Computed values

Task: estimate the DFT-r2SCAN result for NbV2W2 [R-3m].
Answer: E_above_hull 74 meV atom⁻¹, atomization energy per atom 6.36 eV per atom, density of states at the Fermi level 1.07 per eV per atom, band value of the electronic specific heat coefficient 12.60 mJ/(mol K²), crystal density 12.24 g/cm³ and formation enthalpy with spin-orbit coupling -0.003 eV per atom

Q: What does DFT-r2SCAN give for Y5AuGa2 [#140]?
A: The E_above_hull is 36 meV atom⁻¹, the atomization energy per atom is 4.35 eV per atom, the density of states at the Fermi level is 0.68 per eV per atom, the band value of the electronic specific heat coefficient is 12.80 mJ/(mol K²), the crystal density is 6.29 g/cm³ and the formation enthalpy with spin-orbit coupling is -0.651 eV per atom.

Task: estimate the r2SCAN+rVV10 result for ZrSbSe4 [#12].
Answer: E_above_hull 69 meV atom⁻¹, atomization energy per atom 4.12 eV per atom, density of states at the Fermi level 0.35 per eV per atom, band value of the electronic specific heat coefficient 4.98 mJ/(mol K²), crystal density 5.47 g/cm³ and formation enthalpy with spin-orbit coupling -0.855 eV per atom

Task: estimate the DFT-r2SCAN result for Ca2InSn [#123].
Answer: E_above_hull 82 meV atom⁻¹, atomization energy per atom 3.07 eV per atom, density of states at the Fermi level 0.45 per eV per atom, band value of the electronic specific heat coefficient 4.24 mJ/(mol K²), crystal density 4.60 g/cm³ and formation enthalpy with spin-orbit coupling -0.618 eV per atom

Q: What does DFT-r2SCAN give for PdSb2O4 [P4/ncc]?
A: The E_above_hull is 125 meV atom⁻¹, the atomization energy per atom is 4.10 eV per atom, the density of states at the Fermi level is 0.11 per eV per atom, the band value of the electronic specific heat coefficient is 1.89 mJ/(mol K²), the crystal density is 6.28 g/cm³ and the formation enthalpy with spin-orbit coupling is -1.150 eV per atom.

Q: What does DFT-r2SCAN give for Nb3Fe8Al [#156]?
A: The E_above_hull is 42 meV atom⁻¹, the atomization energy per atom is 5.09 eV per atom, the density of states at the Fermi level is 0.76 per eV per atom, the band value of the electronic specific heat coefficient is 21.5 mJ/(mol K²) and the crystal density is 7.79 g/cm³.

Task: estimate the DFT-r2SCAN result for Nb2Ru3Ga [#123].
Answer: E_above_hull 100 meV atom⁻¹, atomization energy per atom 6.16 eV per atom, density of states at the Fermi level 0.74 per eV per atom, band value of the electronic specific heat coefficient 10.44 mJ/(mol K²) and crystal density 10.29 g/cm³

Q: What does r2SCAN+rVV10 give for GaGePo [#166]?
A: The E_above_hull is 14 meV atom⁻¹, the atomization energy per atom is 3.33 eV per atom, the density of states at the Fermi level is 0.002 per eV per atom, the band value of the electronic specific heat coefficient is 0.018 mJ/(mol K²), the crystal density is 6.68 g/cm³ and the formation enthalpy with spin-orbit coupling is -0.096 eV per atom.

Task: estimate the DFT-r2SCAN result for Mg2Rh4GaGe [#123].
Answer: E_above_hull 0.0 meV atom⁻¹, atomization energy per atom 4.70 eV per atom, density of states at the Fermi level 0.19 per eV per atom, band value of the electronic specific heat coefficient 3.68 mJ/(mol K²) and crystal density 9.04 g/cm³

Q: What does DFT-r2SCAN give for Ag3NpSe4 [#12]?
A: The E_above_hull is 41 meV atom⁻¹, the atomization energy per atom is 3.56 eV per atom, the density of states at the Fermi level is 0.33 per eV per atom, the band value of the electronic specific heat coefficient is 6.24 mJ/(mol K²), the crystal density is 7.90 g/cm³ and the formation enthalpy with spin-orbit coupling is -0.661 eV per atom.

Task: estimate the r2SCAN+U result for TlMn2O4 [#15].
Answer: E_above_hull 84 meV atom⁻¹, density of states at the Fermi level 0.14 per eV per atom, band value of the electronic specific heat coefficient 2.31 mJ/(mol K²), crystal density 7.05 g/cm³ and formation enthalpy with spin-orbit coupling -1.601 eV per atom

Task: estimate the DFT-r2SCAN result for CaLaNi6Pt2B2 [#191].
Answer: E_above_hull 15 meV atom⁻¹, atomization energy per atom 5.35 eV per atom, density of states at the Fermi level 0.26 per eV per atom, band value of the electronic specific heat coefficient 7.3 mJ/(mol K²), crystal density 9.69 g/cm³ and formation enthalpy with spin-orbit coupling -0.539 eV per atom

Q: What does DFT-r2SCAN give for Cs3Re2SF10 [#139]?
A: The E_above_hull is 62 meV atom⁻¹, the atomization energy per atom is 4.33 eV per atom, the density of states at the Fermi level is 0.62 per eV per atom, the band value of the electronic specific heat coefficient is 23.4 mJ/(mol K²), the crystal density is 4.78 g/cm³ and the formation enthalpy with spin-orbit coupling is -2.518 eV per atom.

Task: estimate the DFT-r2SCAN result for V11Ga [#71].
Answer: E_above_hull 13 meV atom⁻¹, atomization energy per atom 4.60 eV per atom, density of states at the Fermi level 1.19 per eV per atom, band value of the electronic specific heat coefficient 33.6 mJ/(mol K²) and crystal density 6.42 g/cm³

Task: estimate the DFT-r2SCAN result for Ba2IrO6 [#225].
Answer: E_above_hull 93 meV atom⁻¹, atomization energy per atom 4.88 eV per atom, density of states at the Fermi level 0.47 per eV per atom, band value of the electronic specific heat coefficient 9.90 mJ/(mol K²), crystal density 6.84 g/cm³ and formation enthalpy with spin-orbit coupling -1.757 eV per atom

Q: What does DFT-r2SCAN give for ZnZr2Se4 [#227]?
A: The E_above_hull is 70 meV atom⁻¹, the atomization energy per atom is 4.59 eV per atom, the density of states at the Fermi level is 0.61 per eV per atom, the band value of the electronic specific heat coefficient is 10.08 mJ/(mol K²) and the crystal density is 5.64 g/cm³.

Task: estimate the DFT-r2SCAN result for PuGeON [Pmmn].
Answer: E_above_hull 395 meV atom⁻¹, atomization energy per atom 5.07 eV per atom, density of states at the Fermi level 0.43 per eV per atom, band value of the electronic specific heat coefficient 4.08 mJ/(mol K²), crystal density 9.42 g/cm³ and formation enthalpy with spin-orbit coupling -1.377 eV per atom

Q: What does r2SCAN+rVV10 give for K2TlS2 [#36]?
A: The E_above_hull is 61 meV atom⁻¹, the atomization energy per atom is 3.02 eV per atom, the density of states at the Fermi level is 0.13 per eV per atom, the band value of the electronic specific heat coefficient is 1.50 mJ/(mol K²), the crystal density is 3.95 g/cm³ and the formation enthalpy with spin-orbit coupling is -0.937 eV per atom.

Task: estimate the DFT-r2SCAN result for Ba3Np2N6 [I4/mmm].
Answer: E_above_hull 65 meV atom⁻¹, atomization energy per atom 5.06 eV per atom, density of states at the Fermi level 0.40 per eV per atom, band value of the electronic specific heat coefficient 10.2 mJ/(mol K²), crystal density 7.84 g/cm³ and formation enthalpy with spin-orbit coupling -1.151 eV per atom

Task: estimate the DFT-r2SCAN result for Cr2Rh3Pt3 [#47].
Answer: E_above_hull 10 meV atom⁻¹, atomization energy per atom 5.31 eV per atom, density of states at the Fermi level 1.07 per eV per atom, band value of the electronic specific heat coefficient 20.16 mJ/(mol K²), crystal density 14.58 g/cm³ and formation enthalpy with spin-orbit coupling -0.260 eV per atom

Task: estimate the DFT-r2SCAN result for Sr5Pt2In [#140].
Answer: E_above_hull 0.0 meV atom⁻¹, atomization energy per atom 3.55 eV per atom, density of states at the Fermi level 0.33 per eV per atom, band value of the electronic specific heat coefficient 6.24 mJ/(mol K²), crystal density 5.93 g/cm³ and formation enthalpy with spin-orbit coupling -0.680 eV per atom

Task: estimate the DFT-r2SCAN result for YRh2B2 [#70].
Answer: E_above_hull 24 meV atom⁻¹, atomization energy per atom 6.24 eV per atom, density of states at the Fermi level 0.39 per eV per atom, band value of the electronic specific heat coefficient 4.60 mJ/(mol K²) and crystal density 7.37 g/cm³

Task: estimate the DFT-r2SCAN result for Mg2Pd5Pt4 [#2].
Answer: E_above_hull 33 meV atom⁻¹, atomization energy per atom 4.64 eV per atom, density of states at the Fermi level 0.97 per eV per atom, band value of the electronic specific heat coefficient 25.2 mJ/(mol K²), crystal density 13.51 g/cm³ and formation enthalpy with spin-orbit coupling -0.393 eV per atom

Q: What does DFT-r2SCAN give for Zr3Mn4Ge4 [#71]?
A: The E_above_hull is 42 meV atom⁻¹, the atomization energy per atom is 4.71 eV per atom, the density of states at the Fermi level is 0.46 per eV per atom, the band value of the electronic specific heat coefficient is 11.9 mJ/(mol K²) and the crystal density is 7.10 g/cm³.